Calculated properties

r2SCAN50 run on Cu2Se (copper selenide) (space group #96), on the lattice of Cu2S finished: calculated bandgap = 3.26 eV; vs expt.: unstrained Cu2Se (fluorite, Fm-3m): band gap = 1.2 eV (300 K, direct, uncertain)
HSE run on intermetallic HoPtBi (space group #216) (remark: 4f levels left out) finished: calculated bandgap = 0.00 eV
HSE run on TaTe2Br6 (space group #2) finished: calculated bandgap = 1.31 eV
HSE06+D3 run on C8H7NSe2 (space group #4) finished: calculated bandgap = 1.99 eV
HSE run on Na2MnPuSe4 (space group P2/m) finished: calculated bandgap = 0.35 eV
r2SCAN+rVV10 run on KTl2TcI8 (potassium thallium technetium iodide) (space group #10) finished: calculated bandgap = 0.00 eV
DD-RSH-CAM with spin-orbit coupling run on Cs2S5 (cesium sulfide) (space group #19) finished: calculated bandgap = 3.81 eV
HSE run on CsNbF6 (cesium niobium fluoride) (space group #148) finished: calculated bandgap = 7.67 eV
r2SCAN+rVV10 run on ScSbTe3 (space group #160) finished: calculated bandgap = 0.70 eV
HSE run on AgZn3GaS5 (silver zinc gallium sulfide) (space group #1) finished: calculated bandgap = 2.86 eV
evGW@r2SCAN run on C5H6N2S5 (space group #2) finished: calculated bandgap = 3.50 eV
r²SCAN run on intermetallic CaAgIn3 (space group #107) finished: calculated bandgap = 0.00 eV
HISS+SOC run on LuScAu2O6 (lutetium scandium gold oxide) (space group #10), on the lattice of ScGaAu2O6 finished: calculated bandgap = 2.94 eV
HSE run on ZrMgTeO6 (space group #149), +1% biaxial strain in the (11-20) plane finished: calculated bandgap = 4.30 eV
r²SCAN run on Lu7InO12 (space group Pm), on the lattice of Sc7InO12 finished: calculated bandgap = 3.23 eV
GGA-PBEsol run on V2TaZrGeSi (space group #6), 2 + 2 superlattice finished: calculated bandgap = 0.00 eV